* AgSn4Se5 (I4/m, no. 87): Ziman's formula (on r2SCAN's electron-phonon coupling, with PBEsol's spin-orbit correction) r2SCAN phonon-limited temperature coefficient of resistivity α at 300 K with any correction for spin-orbit coupling 0.341 % per K